Computed values

YbCrB4 in Cmmm / DFT-r2SCAN (remark: the magnetic order is undecided) / largest atomic moment: 1.67 μB / magnetisation: 0.00 T / size of the spin polarisation at Fermi level: 0.0 % / lead of parallel spins over the best other order: -78 meV per magnetic atom